{"formula": "NaY(PO4)F", "sg": "C2/m", "case": "antisite O on the F sublattice (OF)", "xc": "DFT-HSE06", "(-1/0) CTL above the VBM [eV]": 2.34, "(-1/0) CTL below the CBM [eV]": 5.17}
{"formula": "Fe2CrO5", "sg": "C2/c", "xc": "DFT-r2SCAN", "average spin moment per Fe atom including induced moments [Bohr magnetons]": 4.62, "average spin moment per Cr atom including induced moments [Bohr magnetons]": 1.96}
{"formula": "Ca2LaPt2", "sg": "P21/m", "xc": "DFT-r2SCAN", "worst-axis ρ_0λ [×10⁻¹⁶ Ω m²]": 35.5}
{"formula": "Na4IrO5", "sg": "I4", "xc": "DFT-r2SCAN", "net spin moment [μ_B/atom]": 0.00}
{"formula": "Ba2PdCu3Ge4", "sg": "P-4m2", "xc": "DFT-r2SCAN", "Re ε_r at 633 nm wavelength": -7.9, "imaginary permittivity ε″ at 633 nm": 12}
{"formula": "Pd2Al", "sg": "Pnma", "case": "(001) surface plane, top layer Pd, then Al", "xc": "DFT-r2SCAN", "direction-averaged surface stress (tensile positive) [N/m]": 1.2}
{"formula": "Sr2BiAlTe5", "sg": "Cmc21", "xc": "r2SCAN shifted to the HSE06 gap with spin–orbit coupling", "refractive index in the long-wavelength limit": 3.22, "high-frequency relative permittivity": 10.4, "index of refraction at 589 nm": 3.54, "static electronic birefringence": 0.150, "birefringence at a wavelength of 589 nm": 0.542, "photon energy hν at the 1 per micron onset of direct absorption [eV]": 1.44}
{"formula": "Ag6Al", "sg": "C2/m", "xc": "DFT-r2SCAN", "Re ε_r at 633 nm wavelength": -18, "imaginary permittivity ε″ at 633 nm": 3.6}
{"formula": "Be3SiO5", "sg": "P-1", "xc": "DFT-r2SCAN", "crystallographic density D_x [g/cm3]": 2.75, "ΔE vs. competing phases [meV atom⁻¹]": 45, "atomization energy per atom [eV atom⁻¹]": 6.30}
{"formula": "NiBiAs", "sg": "P21/c", "xc": "DFT-r2SCAN", "volume-normalised absorption cross-section of a small spherical particle in water over 400–700 nm [μm²/μm³]": 10, "volume-normalised absorption cross-section of a small spherical particle in water over 700–1350 nm [μm²/μm³]": 4.1}
{"formula": "ZnPtF6", "sg": "R-3", "case": "F interstitial (F_i)", "xc": "r2SCAN with HSE06 band edges", "remark": "further charges may be stable", "number of unpaired electrons (q = 0)": 1, "number of unpaired electrons (q = -1)": 0.00}
{"formula": "BaMnP2O7", "sg": "P-1", "xc": "r2SCAN+U", "remark": "has imaginary modes", "maximum imaginary frequency in the phonon spectrum (given as negative) [cm^-1]": -17, "maximum phonon frequency [cm^-1]": 1251, "highest LO phonon frequency at Γ [cm^-1]": 1251}
{"formula": "Ga2GeTe", "sg": "I-42d", "case": "antisite Ge on the Ga sublattice (GeGa), at the allowed chemical potentials that minimize its formation energy", "xc": "r2SCAN+rVV10 with HSE06 band edges", "E_f(q = +1, E_F = E_VBM) [eV]": 0.47, "E_f(q = -1, E_F = E_VBM) [eV]": 2.35}
{"formula": "Ca2ZrTiSi2O10", "sg": "P-1", "xc": "DFT-r2SCAN", "energy above the convex hull [meV atom⁻¹]": 10, "atomization energy per atom [eV atom⁻¹]": 6.64, "crystallographic density D_x [g/cm3]": 3.73}
{"formula": "YSc3(BO3)4", "sg": "R32", "xc": "DFT-r2SCAN", "average electron effective mass [m₀]": 7.40}
{"formula": "Fe3Co3Ni", "sg": "I4mm", "xc": "DFT-PBEsol", "transverse acoustic velocity v_T in polycrystalline form [km s⁻¹]": 2.974, "θ_D from the mean sound velocity [K]": 450.7}